Ce2Co7B3 (P6/mmm) | r2SCAN | cell volume (24 atoms) 279.8 Å³
ScPd2Cd (Fm-3m) | r2SCAN | unit-cell volume (Z = 4) 277.5 Å³ | volume per atom 17.35 Å³
NiCoPd (P3m1) | PBE | unit cell volume 37.79 Å³ | number of formula units Z 1 | volume per atom 12.60 Å³
KBiP2S6 (P2_1) | r2SCAN+rVV10 | conventional cell volume (20 atoms) 478.4 Å³
Ti (P6/mmm) | MEAM (force field) | conventional cell volume 52.40 Å³ | number of atoms in the cell 3 | volume per atom 17.47 Å³
SnSi3C4 (Cm) | GFN1-xTB (tight binding) | volume of the unit cell 191.3 Å³ | number of formula units Z 2 | volume per atom 11.96 Å³
CsCl-type RuSi | LAK | cell volume 25.15 Å³ | number of formula units Z 1 | volume per atom 12.58 Å³
HfTe2 (R-3m) | r2SCAN+D3(BJ) | volume of the conventional unit cell (hexagonal axes, 9 atoms) 283.9 Å³
TiGeO3 (R-3) | r2SCAN | unit cell volume (hexagonal axes, Z = 6) 438.3 Å³ | volume per atom 14.61 Å³
Pb2HgZnSe4 (Pmmm) | r2SCAN | unit cell volume (8 atoms) 205.1 Å³
WMo (Cmmm) | PET-MAD-S 1.6 (machine-learned potential) | cell volume 63.44 Å³ | number of formula units Z 2 | volume per atom 15.86 Å³
Ca2LaNbO6 (Pmm2) | SevenNet-0 (machine-learned potential) | cell volume 178.2 Å³ | number of formula units Z 1